Simulation summary

post-titanite CaGe₂O₅, Co(Ge) center, site 4e at 0 0 0.25, in the growth that favours it most by r2SCAN with HSE06 band edges => formation energy with Fermi level at valence band top (charge +1) -0.48 eV, formation energy with Fermi level at valence band top (charge 0) 0.68 eV, formation energy with Fermi level at valence band top (charge -1) 3.12 eV, formation energy with Fermi level at valence band top (charge -2) 7.64 eV
Mg2Pb2SSe3 (space group P3m1) by PBEsol => hole mass (harmonic mean over directions) 0.952 m_e
KTaO₃/LaAl₀.₇₅In₀.₂₅O₃ heterojunction (substrate: LaAl₀.₇₅In₀.₂₅O₃(001)) by a dielectric-dependent hybrid+SOC => hole barrier from the first layer into the second -0.111 eV, theoretical first layer's gap 3.87 eV, theoretical second layer's gap 6.29 eV
copper scandium sulfide CuScS₂ (space group P3m1) by r2SCAN => density 3.96 g/cm³, energy above competing phases -30 meV/atom, cohesive energy 4.95 eV/atom
HgAg₂SiS₄ (space group I4̄2m) by r2SCAN => rms displacement at 298 K (Ag, c) 0.172 Å, rms displacement at 298 K (Ag, perpendicular to c) 0.213 Å, rms displacement at 298 K (Hg, c) 0.204 Å, rms displacement at 298 K (Hg, perpendicular to c) 0.162 Å, rms displacement at 298 K (Si, c) 0.106 Å, rms displacement at 298 K (Si, perpendicular to c) 0.099 Å
ZnCd₄Se₂Te₃(112̄0) surface (space group R3m), 8.8 Å film by optPBE-vdW (remark: doubtful: it includes the strain energy of another functional's geometry) => surface energy 0.31 J/m2
gold indium antimonide AuInSb (space group F4̄3m), neutral V(Sb) center, 48-atom cell by r2SCAN+D3(BJ)-ATM+SOC => density of states within about 0.4 eV of the Fermi level 0.449 states/eV per atom
nickel chromium titanium sulfide NiCrTiS₄ (space group Imma) by r2SCAN => bulk modulus 88 GPa